Computed values

Calculations on Cl1 Cs4 P1 in R-3m with r2SCAN+rVV10 shifted to the HSE06 gap yield a refractive index at 589 nm (E ⊥ c) of 1.35 and a n_c(589 nm) of 1.84. Calculations on MnCmGeO5 in P-1 with r2SCAN+U shifted to the HSE06 gap yield an index of refraction at 589 nm along a principal axis tilted 35° from a of 2.00, a n(589 nm) at 21° from the b axis of 2.07 and a n_c(589 nm) of 2.18. With r2SCAN+rVV10 shifted to the HSE06 gap, we obtain for Te2 Tl1 Y1 in R-3m a refractive index at 589 nm (E ⊥ c) of 3.34 and a n_c(589 nm) of 3.43. Calculations on Rb5Tl3O in Cmcm with r2SCAN shifted to the HSE06 gap + spin-orbit coupling yield an a-axis refractive index at 589 nm of 2.82, a refractive index n_b at 589 nm of 2.38 and a n_c(589 nm) of 2.52. Calculations on Cs2PtTe2 in Immm with r2SCAN+rVV10 shifted to the HSE06 gap yield an a-axis refractive index at 589 nm of 3.40, a refractive index n_b at 589 nm of 2.80 and a n_c(589 nm) of 2.27. Calculations on F6 Li1 Mg1 Rh1 in P42nm with r2SCAN shifted to the HSE06 gap yield a refractive index at 589 nm (E ⊥ c) of 1.57 and a n_c(589 nm) of 1.62. Calculations on Al3 C2 O5 Sc3 in P63/mmc with r2SCAN shifted to the HSE06 gap yield a refractive index at 589 nm (E ⊥ c) of 2.65 and a n_c(589 nm) of 2.50. Calculations on Ru(TeO3)2 in P21/c with r2SCAN shifted to the HSE06 gap yield a refractive index n for 589 nm light polarised normal to (001) of 2.35, a refractive index n_b at 589 nm of 2.38 and an a-axis refractive index at 589 nm of 2.44. With r2SCAN+rVV10 shifted to the HSE06 gap, we obtain for In2 Pu1 Se4 Y1 in P2/m a refractive index n_b at 589 nm of 2.94, an index of refraction at 589 nm along a principal axis tilted 34° from a of 3.28 and a refractive index at 589 nm at 17° to the c axis of 3.37. With r2SCAN+rVV10 shifted to the HSE06 gap, we obtain for Br1 Ge1 Te1 in C2/m a refractive index at 589 nm at 7° to the c axis of 2.89, a refractive index at 589 nm for light polarized almost perpendicular to the bc plane of 3.56 and a refractive index n_b at 589 nm of 5.71. With r2SCAN+rVV10 shifted to the HSE06 gap, we obtain for C11H13NO4 in P-1 a refractive index at 589 nm for light polarized almost perpendicular to the bc plane of 1.52, a n(589 nm) at 11° from the b axis of 1.89 and a refractive index at 589 nm at 12° to the c axis of 1.93. Calculations on Yb(BH4)2 in Fddd with r2SCAN shifted to the HSE06 gap + spin-orbit coupling yield an a-axis refractive index at 589 nm of 1.98, a refractive index n_b at 589 nm of 2.13 and a n_c(589 nm) of 1.99. With r2SCAN shifted to the HSE06 gap, we obtain for Ag3 Hf1 S8 Sc3 in C2/m a n(589 nm) nearly ⊥ ab of 2.83, a refractive index n_b at 589 nm of 2.85 and an index of refraction at 589 nm along a principal axis tilted 3° from a of 2.96. With r2SCAN shifted to the HSE06 gap, we obtain for LBO (LiB3O5) an a-axis refractive index at 589 nm of 1.58, a refractive index n_b at 589 nm of 1.62 and a n_c(589 nm) of 1.60. In the lab, it shows a refractive index of 1.6053 (single crystal, at 1079 nm, biaxial crystal) and a refractive index of 1.6 (single crystal). Calculations on BiMnNbO5 in P-1 with r2SCAN+U shifted to the HSE06 gap yield a refractive index at 589 nm at 39° to the c axis of 2.12, a n(589 nm) at 32° from the b axis of 2.13 and an index of refraction at 589 nm along a principal axis tilted 37° from a of 2.19. Calculations on BaCa2PbCl8 in P2/m with r2SCAN+rVV10 shifted to the HSE06 gap yield a refractive index at 589 nm at 3° to the c axis of 1.77, a refractive index at 589 nm for light polarized almost perpendicular to the bc plane of 1.80 and a refractive index n_b at 589 nm of 1.81. With r2SCAN+rVV10 shifted to the HSE06 gap, we obtain for K4 La3 Pr1 S8 in R-3m a refractive index at 589 nm (E ⊥ c) of 2.30 and a n_c(589 nm) of 2.15. With r2SCAN shifted to the HSE06 gap, we obtain for La1 O16 V4 Y3 in C222 an a-axis refractive index at 589 nm of 2.19, a refractive index n_b at 589 nm of 2.01 and a n_c(589 nm) of 2.01. With r2SCAN+U shifted to the HSE06 gap, we obtain for O8 Pa1 Ti2 U1 in P1 an index of refraction at 589 nm along a principal axis tilted 24° from a of 2.17, a n(589 nm) at 27° from the b axis of 2.56 and a refractive index at 589 nm at 61° to the c axis of 2.84. Calculations on CsNaAsH in P3m1 with r2SCAN+rVV10 shifted to the HSE06 gap yield a refractive index at 589 nm (E ⊥ c) of 2.52 and a n_c(589 nm) of 2.28. With r2SCAN+rVV10 shifted to the HSE06 gap, we obtain for B1 F4 H3 S1 in P-1 an index of refraction at 589 nm along a principal axis tilted 14° from a of 1.46, a n(589 nm) at 7° from the b axis of 1.48 and a n(589 nm) nearly ⊥ ab of 1.51. Calculations on Li1 Mn1 O5 Pa1 in C2/c with r2SCAN+U shifted to the HSE06 gap yield a refractive index at 589 nm at 8° to the c axis of 2.34, a refractive index n_b at 589 nm of 2.42 and a refractive index at 589 nm for light polarized almost perpendicular to the bc plane of 2.63. With r2SCAN shifted to the HSE06 gap + spin-orbit coupling, we obtain for YBiSiO5 in Pbca an a-axis refractive index at 589 nm of 2.05, a refractive index n_b at 589 nm of 2.04 and a n_c(589 nm) of 2.03. Calculations on C14H32Gd2O28 in P-1 with r2SCAN+rVV10 shifted to the HSE06 gap yield an index of refraction at 589 nm along a principal axis tilted 46° from a of 1.59, an index of refraction at 589 nm along a principal axis tilted 45° from a of 1.60 and a refractive index at 589 nm at 48° to the c axis of 1.64. Calculations on Nd1 O14 P5 in Pmna with r2SCAN shifted to the HSE06 gap yield an a-axis refractive index at 589 nm of 1.60, a refractive index n_b at 589 nm of 1.61 and a n_c(589 nm) of 1.63. In the lab, Nd1 O14 P5 (P21/c) shows a refractive index of 1.62 (single crystal). With r2SCAN shifted to the HSE06 gap, we obtain for Sr3In2O5F2 in I4/mmm a refractive index at 589 nm (E ⊥ c) of 1.82 and a n_c(589 nm) of 1.79. With r2SCAN shifted to the HSE06 gap, we obtain for O7 Si2 Tb1 Tm1 in C2 a refractive index at 589 nm at 4° to the c axis of 1.69, a refractive index n_b at 589 nm of 1.74 and a refractive index at 589 nm for light polarized almost perpendicular to the bc plane of 1.75. With r2SCAN+U shifted to the HSE06 gap, we obtain for Co2 F5 Na1 in Cmcm an a-axis refractive index at 589 nm of 1.48, a refractive index n_b at 589 nm of 1.49 and a n_c(589 nm) of 1.48. With r2SCAN+rVV10 shifted to the HSE06 gap, we obtain for Ba2InBiO in P21/m a refractive index at 589 nm at 39° to the c axis of 2.93, an index of refraction at 589 nm along a principal axis tilted 24° from a of 3.53 and a refractive index n_b at 589 nm of 4.08. With r2SCAN shifted to the HSE06 gap, we obtain for Cl1 Mg2 O4 P1 in Pna21 an a-axis refractive index at 589 nm of 1.64, a refractive index n_b at 589 nm of 1.65 and a n_c(589 nm) of 1.65. Calculations on F6 K2 Tc1 in P42/mnm with r2SCAN shifted to the HSE06 gap yield a refractive index at 589 nm (E ⊥ c) of 1.45 and a n_c(589 nm) of 1.46. Calculations on Au2 Bi2 Cs3 K1 in Pm with r2SCAN+rVV10 shifted to the HSE06 gap yield an index of refraction at 589 nm along a principal axis tilted 24° from a of 2.83, a refractive index n_b at 589 nm of 4.15 and a refractive index at 589 nm at 45° to the c axis of 4.43.